Computed values

Crystal & Symmetry & Functional & Result \\
\hline
LaYSb2O8 & I-4 & r²SCAN & modulus of rigidity (G) 40.5 GPa; elastic modulus (E) 110 GPa; Poisson's ratio 0.36; mass per unit volume 6.16 g cm⁻³; modulus of hydrostatic compression 129 GPa; A^U 2.4 \\
monoclinic Pb$_{3}$Te$_{2}$Br$_{2}$ & C2/m & r²SCAN+rVV10 & modulus of rigidity (G) 8 GPa; elastic modulus (E) 21 GPa \\
hexagonal Sc$_{3}$Ir$_{2}$Sn$_{3}$ & P$\bar{6}$2m & r²SCAN & modulus of rigidity (G) 60.2 GPa; elastic modulus (E) 153 GPa; Poisson's ratio 0.27; mass per unit volume 9.18 g cm⁻³; modulus of hydrostatic compression 111 GPa; A^U 0.16 \\
cubic ScRu$_{2}$ & Fd$\bar{3}$m & r²SCAN & modulus of rigidity (G) 44.1 GPa; elastic modulus (E) 123 GPa; Poisson's ratio 0.40; mass per unit volume 8.46 g cm⁻³; modulus of hydrostatic compression 201 GPa; A^U 1.9 \\
orthorhombic MgPdAl & Imma & r²SCAN & modulus of rigidity (G) 62.1 GPa; elastic modulus (E) 157 GPa; Poisson's ratio 0.26; mass per unit volume 5.28 g cm⁻³; modulus of hydrostatic compression 109 GPa; A^U 0.30 \\
monoclinic Sn$_{6}$PTe$_{3}$S$_{2}$ & C2/m & r²SCAN+rVV10 & modulus of rigidity (G) 26.5 GPa; elastic modulus (E) 68.4 GPa; Poisson's ratio 0.29; mass per unit volume 6.10 g cm⁻³; modulus of hydrostatic compression 53.8 GPa; A^U 1.8 \\
Rb$_2$S$_3$U & C2/m & r²SCAN+rVV10 & modulus of rigidity (G) 20.3 GPa; elastic modulus (E) 51.7 GPa; Poisson's ratio 0.27; mass per unit volume 4.73 g cm⁻³; modulus of hydrostatic compression 37.6 GPa; A^U 0.80 \\
Ca3Pd4Ga2 & C2/m & r²SCAN & modulus of rigidity (G) 24.3 GPa; elastic modulus (E) 65.5 GPa; Poisson's ratio 0.35; mass per unit volume 6.02 g cm⁻³; modulus of hydrostatic compression 68.4 GPa; A^U 0.69 \\
Sr2MgOsSi2 & P4/nmm & PBEsol & modulus of rigidity (G) 38 GPa; elastic modulus (E) 92 GPa \\
tetragonal TiGeTe & P4/nmm & r²SCAN & modulus of rigidity (G) 32 GPa; elastic modulus (E) 76 GPa \\
trigonal TaCo$_{3}$Ga$_{2}$ & P$\bar{3}$m1 & PBEsol & modulus of rigidity (G) 89 GPa; elastic modulus (E) 235 GPa \\
rhombohedral Sr$_{3}$MgPt$_{8}$ & R3m & r²SCAN & modulus of rigidity (G) 53.7 GPa; elastic modulus (E) 143 GPa; Poisson's ratio 0.33; mass per unit volume 13.3 g cm⁻³; modulus of hydrostatic compression 139 GPa; A^U 0.12 \\